First-principles data

Formula; Symmetry; System; Functional; Remark; Energy relative to the R3m order with 40% unlike pairs [meV/atom]
ordered Mg₀.₂₅Cd₀.₅Zn₀.₂₅Te; No. 160; R3m-ordered, unlike-pair fraction 20%; GAM; doubtful: it includes the strain energy of another functional's geometry; 1.123